DFT results

When N substituting for O in AlAsO4 [P3_121] (6c (0.12, 0.71, 0.79)) is calculated with r2SCAN with HSE06 band edges, the emission linewidth at 300 K for hole capture by the -1 charge state is 0.76 eV.

When Co substituting for Sc in wolframite-type O4ScTa [P2/c] is calculated with r2SCAN with HSE06 band edges, the emission bandwidth at 300 K for electron capture by a center of charge 0 is 0.59 eV.